Simulation summary

Zr₂FeGe (P2₁/m) | r²SCAN | states at the Fermi level per eV per atom of its element (Zr 4d): 0.68 | states at the Fermi level per eV per atom of its element (Fe 3d): 0.35 | states at the Fermi level per eV per atom of its element (Ge 4s): 0.014 | states at the Fermi level per eV per atom of its element (Ge 4p): 0.13
NiGaSi (P4/nmm) | r²SCAN | states at the Fermi level per eV per atom of its element (Ni 3d): 0.22 | states at the Fermi level per eV per atom of its element (Ga 4s): 0.027 | states at the Fermi level per eV per atom of its element (Ga 4p): 0.29 | states at the Fermi level per eV per atom of its element (Si 3p): 0.25
CaNiAgGe₂ (I4̄m2) | r²SCAN | states at the Fermi level per eV per atom of its element (Ca 3d): 0.38 | states at the Fermi level per eV per atom of its element (Ni 3d): 0.93 | states at the Fermi level per eV per atom of its element (Ag 4d): 0.11 | states at the Fermi level per eV per atom of its element (Ge 4s): 0.044 | states at the Fermi level per eV per atom of its element (Ge 4p): 0.47
WNi₁₂Ge₃ (P4/mmm) | r²SCAN | states at the Fermi level per eV per atom of its element (W 5d): 1.74 | states at the Fermi level per eV per atom of its element (Ni 3d): 0.51 | states at the Fermi level per eV per atom of its element (Ge 4s): 0.010 | states at the Fermi level per eV per atom of its element (Ge 4p): 0.30
CaLaAu10 (Pmmm) | r²SCAN | states at the Fermi level per eV per atom of its element (Ca 3d): 0.40 | states at the Fermi level per eV per atom of its element (La 5d): 1.02 | states at the Fermi level per eV per atom of its element (La 4f): 0.12 | states at the Fermi level per eV per atom of its element (Au 5d): 0.11
MnRhPtCu (Pmmm) | r²SCAN | states at the Fermi level per eV per atom of its element (Mn 3d): 0.23 | states at the Fermi level per eV per atom of its element (Rh 4d): 1.21 | states at the Fermi level per eV per atom of its element (Pt 5d): 0.55 | states at the Fermi level per eV per atom of its element (Cu 3d): 0.37
MgCrTiS₄ (Imma) | r²SCAN | states at the Fermi level per eV per atom of its element (Cr 3d): 0.080 | states at the Fermi level per eV per atom of its element (Ti 3d): 1.00 | states at the Fermi level per eV per atom of its element (S 3p): 0.035
Ti₂PdAuAl₂ (P6̄m2) | r²SCAN | states at the Fermi level per eV per atom of its element (Ti 3d): 0.84 | states at the Fermi level per eV per atom of its element (Pd 4d): 0.18 | states at the Fermi level per eV per atom of its element (Au 5d): 0.092 | states at the Fermi level per eV per atom of its element (Al 3p): 0.23
Ca₂RhAu₃Ga₄ (P4̄m2) | r²SCAN | states at the Fermi level per eV per atom of its element (Ca 3d): 0.32 | states at the Fermi level per eV per atom of its element (Rh 4d): 0.35 | states at the Fermi level per eV per atom of its element (Au 5d): 0.080 | states at the Fermi level per eV per atom of its element (Ga 4s): 0.040 | states at the Fermi level per eV per atom of its element (Ga 4p): 0.41
Ti₂V₃B₆ (Cmmm) | r²SCAN | states at the Fermi level per eV per atom of its element (Ti 3d): 0.37 | states at the Fermi level per eV per atom of its element (V 3d): 0.56 | states at the Fermi level per eV per atom of its element (B 2p): 0.034
CaNiGe3 (Cmmm) | r²SCAN | states at the Fermi level per eV per atom of its element (Ca 3d): 0.27 | states at the Fermi level per eV per atom of its element (Ni 3d): 0.40 | states at the Fermi level per eV per atom of its element (Ge 4s): 0.027 | states at the Fermi level per eV per atom of its element (Ge 4p): 0.26
ScPdZn₂ (Fm3̄m) | r²SCAN | states at the Fermi level per eV per atom of its element (Sc 3d): 0.87 | states at the Fermi level per eV per atom of its element (Pd 4d): 0.15 | states at the Fermi level per eV per atom of its element (Zn 3d): 0.008
Sr₆Si₂ON (Fm3̄m) | r2SCAN+rVV10 | states at the Fermi level per eV per atom of its element (Sr 4d): 0.33 | states at the Fermi level per eV per atom of its element (Si 3p): 1.61 | states at the Fermi level per eV per atom of its element (O 2p): 0.017 | states at the Fermi level per eV per atom of its element (N 2p): 0.057
HfZr₂Ni₃PdAs₄ (Pm) | r²SCAN | states at the Fermi level per eV per atom of its element (Hf 5d): 0.19 | states at the Fermi level per eV per atom of its element (Zr 4d): 0.21 | states at the Fermi level per eV per atom of its element (Ni 3d): 0.17 | states at the Fermi level per eV per atom of its element (Pd 4d): 0.067 | states at the Fermi level per eV per atom of its element (As 4s): 0.005 | states at the Fermi level per eV per atom of its element (As 4p): 0.068
Ca₂Ir₃In₉ (Cmcm) | r²SCAN | states at the Fermi level per eV per atom of its element (Ca 3d): 0.41 | states at the Fermi level per eV per atom of its element (Ir 5d): 0.45 | states at the Fermi level per eV per atom of its element (In 5s): 0.047 | states at the Fermi level per eV per atom of its element (In 5p): 0.29
MgNiAl₃ (Pnma) | r²SCAN | states at the Fermi level per eV per atom of its element (Ni 3d): 0.26 | states at the Fermi level per eV per atom of its element (Al 3p): 0.26
CaMg₃Rh (P2₁/m) | r²SCAN | states at the Fermi level per eV per atom of its element (Ca 3d): 0.38 | states at the Fermi level per eV per atom of its element (Rh 4d): 0.38
MnRhPdSn (I4̄m2) | r²SCAN | states at the Fermi level per eV per atom of its element (Mn 3d): 0.18 | states at the Fermi level per eV per atom of its element (Rh 4d): 0.51 | states at the Fermi level per eV per atom of its element (Pd 4d): 0.19 | states at the Fermi level per eV per atom of its element (Sn 5s): 0.040 | states at the Fermi level per eV per atom of its element (Sn 5p): 0.35
Ti₂IrS₆ (C2/m) | r2SCAN+rVV10 | states at the Fermi level per eV per atom of its element (Ti 3d): 0.090 | states at the Fermi level per eV per atom of its element (Ir 5d): 0.39 | states at the Fermi level per eV per atom of its element (S 3p): 0.28
Ti₂Ta₃B₆ (Cmmm) | r²SCAN | states at the Fermi level per eV per atom of its element (Ti 3d): 0.40 | states at the Fermi level per eV per atom of its element (Ta 5d): 0.29 | states at the Fermi level per eV per atom of its element (B 2p): 0.041
Sr₂Co₂Ge₂C (C2/m) | r²SCAN | states at the Fermi level per eV per atom of its element (Sr 4d): 0.32 | states at the Fermi level per eV per atom of its element (Co 3d): 0.68 | states at the Fermi level per eV per atom of its element (Ge 4s): 0.019 | states at the Fermi level per eV per atom of its element (Ge 4p): 0.42 | states at the Fermi level per eV per atom of its element (C 2p): 0.20
Ta4NbSn (C2/m) | r²SCAN | states at the Fermi level per eV per atom of its element (Ta 5d): 0.86 | states at the Fermi level per eV per atom of its element (Nb 4d): 0.52 | states at the Fermi level per eV per atom of its element (Sn 5s): 0.031 | states at the Fermi level per eV per atom of its element (Sn 5p): 0.11
Sr2Rh3Pt (R-3m) | r²SCAN | states at the Fermi level per eV per atom of its element (Sr 4d): 0.12 | states at the Fermi level per eV per atom of its element (Rh 4d): 1.25 | states at the Fermi level per eV per atom of its element (Pt 5d): 0.31
AuAl₇ (Fm3̄m) | r²SCAN | states at the Fermi level per eV per atom of its element (Au 5d): 0.077 | states at the Fermi level per eV per atom of its element (Al 3p): 0.18
Fe₂Rh₇Pt₂ (P1̄) | r²SCAN | states at the Fermi level per eV per atom of its element (Fe 3d): 0.56 | states at the Fermi level per eV per atom of its element (Rh 4d): 1.23 | states at the Fermi level per eV per atom of its element (Pt 5d): 0.63
Li4Cd (C2/m) | r²SCAN | states at the Fermi level per eV per atom of its element (Cd 4d): 0.005
ThAsS (P4/nmm) | r²SCAN | states at the Fermi level per eV per atom of its element (Th 6d): 0.33 | states at the Fermi level per eV per atom of its element (Th 5f): 0.35 | states at the Fermi level per eV per atom of its element (As 4s): 0.023 | states at the Fermi level per eV per atom of its element (As 4p): 0.23 | states at the Fermi level per eV per atom of its element (S 3p): 0.030
ErMg (Pm-3m) | r²SCAN | states at the Fermi level per eV per atom of its element (Er 5d): 1.79
Hf₆N (P3̄1c) | r²SCAN | states at the Fermi level per eV per atom of its element (Hf 5d): 0.68 | states at the Fermi level per eV per atom of its element (N 2p): 0.059
Sc6PtAs2 (P-62m) | r²SCAN | states at the Fermi level per eV per atom of its element (Sc 3d): 0.83 | states at the Fermi level per eV per atom of its element (Pt 5d): 0.14 | states at the Fermi level per eV per atom of its element (As 4s): 0.008 | states at the Fermi level per eV per atom of its element (As 4p): 0.055
ScHfCu₄ (F4̄3m) | r²SCAN | states at the Fermi level per eV per atom of its element (Sc 3d): 1.00 | states at the Fermi level per eV per atom of its element (Hf 5d): 1.46 | states at the Fermi level per eV per atom of its element (Cu 3d): 0.19
Ti₂IrPt₅ (Pbam) | r²SCAN | states at the Fermi level per eV per atom of its element (Ti 3d): 0.24 | states at the Fermi level per eV per atom of its element (Ir 5d): 0.65 | states at the Fermi level per eV per atom of its element (Pt 5d): 0.45